CoPtNi6 [P-6m2] | r2SCAN meta-GGA | volume of the unit cell 90.18 Å³ | number of formula units Z 1
Ti3GeO8 [Immm, no. 71] | DFT (PBE) | cell volume V (24 atoms) 251.2 Å³ | volume per atom 10.47 Å³
Ga2AlAs3 [I-4m2, no. 119] | RPBE | conventional cell volume 294.0 Å³ | number of atoms in the cell 12
As2S [Cmcm] | r2SCAN+rVV10 | cell volume (12 atoms) 305.2 Å³
TiAg2Al [Fm-3m] | DFT-LDA | unit-cell volume (Z = 4) 250.0 Å³
ThRhSi3 [I4mm, no. 107] | r2SCAN meta-GGA | conventional cell volume 175.6 Å³ | number of formula units Z 2
Bi2CoMnO6 [R3] | r2SCANh | unit cell volume (hexagonal axes, Z = 3) 356.7 Å³
SrInP [P3m1] | BLYP+D3 | conventional cell volume 87.67 Å³ | number of formula units Z 1